Simulation summary

With r2SCAN, we obtain for HfNiRh2 (space group P4/mmm, tetragonal) a real part of the dielectric constant at a wavelength of 633 nm of 11 and a dielectric loss factor ε″ at 633 nm wavelength of 15.